Formula	Space group	Functional	Result
ScTaN₂	P6₃/mmc	DFT-r2SCAN	unit cell volume 85.76 Å³; number of formula units Z 2
Ba2CuO3	Immm	DFT-r2SCAN	unit cell volume 204.5 Å³; number of formula units Z 2
Sc₄BN₅	C2/m	PET-MAD-S 1.6 (machine-learned potential)	unit cell volume 208.3 Å³; number of atoms in the cell 20
LaMgAuP₂	P3m1	DFT-r2SCAN	unit cell volume (5 atoms) 108.9 Å³; volume per atom 21.78 Å³
Ti₂Mo₂Rh	I4/mmm	PET-OMat-S (machine-learned potential)	unit cell volume 154.6 Å³; number of formula units Z 2
CoInTaSe₃	P2₁/m	DFT-r2SCAN	unit cell volume 272.3 Å³; number of formula units Z 2
CuAu₅	C2/m	DFT-r2SCAN	unit cell volume (12 atoms) 199.9 Å³
InGa₂Te₃	C2/m	r2SCAN+rVV10	unit cell volume (24 atoms) 787.9 Å³
Rh₃Te₈	R3̄	r2SCAN+rVV10	unit cell volume (hexagonal axes, 33 atoms) 808.5 Å³
SnO2	R32	DFT-PBE	unit cell volume (hexagonal axes) 728.6 Å³; number of atoms in the cell 27; volume per atom 26.99 Å³
Cs₂S	P6₃/mmc	r2SCAN+rVV10	unit cell volume (Z = 2) 221.2 Å³
Sc₅TiAl₄	P4/mmm	DFT-r2SCAN	unit cell volume (10 atoms) 196.3 Å³